DFT results

r2SCAN run on Ag3BiF7 (space group Cm) finished: stiffness matrix element C46 = -1.6 GPa
r²SCAN+rVV10 run on BaLaAgSe₂S (space group Cmcm) finished: stiffness matrix element C11 = 97.4 GPa, stiffness matrix element C12 = 34.6 GPa, stiffness matrix element C13 = 27.8 GPa, stiffness matrix element C22 = 69.5 GPa, stiffness matrix element C23 = 33.3 GPa, stiffness matrix element C33 = 94.5 GPa
r2SCAN run on ordered Hf₀.₆Zr₀.₄ (space group Cmcm) finished: stiffness matrix element C11 = 176 GPa, stiffness matrix element C12 = 69.3 GPa, stiffness matrix element C13 = 64.7 GPa, stiffness matrix element C22 = 176 GPa, stiffness matrix element C23 = 65.1 GPa, stiffness matrix element C33 = 189 GPa
r2SCAN run on Ag2SbPS4 (space group Cm) finished: stiffness matrix element C11 = 26.9 GPa, stiffness matrix element C12 = 14.0 GPa, stiffness matrix element C13 = 23.9 GPa, stiffness matrix element C22 = 45.3 GPa, stiffness matrix element C23 = 15.6 GPa, stiffness matrix element C33 = 73.5 GPa
r2SCAN run on Zr₂Pd₂AlBi (space group I4̄2d) finished: stiffness matrix element C11 = 184 GPa, stiffness matrix element C12 = 90.6 GPa, stiffness matrix element C13 = 87.9 GPa, stiffness matrix element C33 = 181 GPa, stiffness matrix element C44 = 62.3 GPa, stiffness matrix element C66 = 61.5 GPa
r²SCAN+rVV10 run on NaFeS₂ (space group C2/m) (remark: elastically unstable) finished: stiffness matrix element C44 = 1.3 GPa, stiffness matrix element C55 = 3.4 GPa, stiffness matrix element C66 = -1.6 GPa, stiffness matrix element C15 = -1.1 GPa, stiffness matrix element C25 = -1.7 GPa, stiffness matrix element C35 = 0.5 GPa
r2SCAN run on Y₂CuP₂O (space group C2/m) finished: stiffness matrix element C11 = 227 GPa, stiffness matrix element C12 = 78.0 GPa, stiffness matrix element C13 = 43.0 GPa, stiffness matrix element C22 = 205 GPa, stiffness matrix element C23 = 75.9 GPa, stiffness matrix element C33 = 140 GPa
r²SCAN+rVV10 run on BaAu₂InSe₄ (space group I222) finished: stiffness matrix element C11 = 91.4 GPa, stiffness matrix element C12 = 42.1 GPa, stiffness matrix element C13 = 26.5 GPa, stiffness matrix element C22 = 62.0 GPa, stiffness matrix element C23 = 25.3 GPa, stiffness matrix element C33 = 50.4 GPa
r2SCAN run on Zr4AlSi (space group P4/mcc) finished: stiffness matrix element C11 = 178 GPa, stiffness matrix element C12 = 77.7 GPa, stiffness matrix element C13 = 80.9 GPa, stiffness matrix element C33 = 216 GPa, stiffness matrix element C44 = 96.3 GPa, stiffness matrix element C66 = 73.0 GPa
r2SCAN run on SrSc4Pt5 (space group P4/mmm) finished: stiffness matrix element C11 = 166 GPa, stiffness matrix element C12 = 96.9 GPa, stiffness matrix element C13 = 87.8 GPa, stiffness matrix element C33 = 210 GPa, stiffness matrix element C44 = 41.3 GPa, stiffness matrix element C66 = 52.8 GPa
r2SCAN run on Sr₂Mg₅Al₅ (space group Pmmm) finished: stiffness matrix element C44 = 30.7 GPa, stiffness matrix element C55 = 34.7 GPa, stiffness matrix element C66 = 31.1 GPa
r²SCAN+U+rVV10 run on cesium hexachlorotungstate(V) (CsWCl₆) (space group C2/c) finished: stiffness matrix element C46 = 1.1 GPa
r²SCAN+rVV10 run on AgCuSb2Se4 (space group C2) finished: stiffness matrix element C46 = 1.7 GPa
r2SCAN run on CrIr2Al8 (space group Immm) finished: stiffness matrix element C44 = 120 GPa, stiffness matrix element C55 = 111 GPa, stiffness matrix element C66 = 86.5 GPa
r2SCAN run on CuAl (space group Cm) finished: stiffness matrix element C44 = 47.3 GPa, stiffness matrix element C55 = 58.7 GPa, stiffness matrix element C66 = 78.2 GPa, stiffness matrix element C15 = 4.7 GPa, stiffness matrix element C25 = -6.4 GPa, stiffness matrix element C35 = -8.2 GPa
r²SCAN+rVV10 run on SnP₁₅ (space group P1̄) finished: stiffness matrix element C45 = -1.2 GPa, stiffness matrix element C46 = -3.6 GPa, stiffness matrix element C56 = -2.6 GPa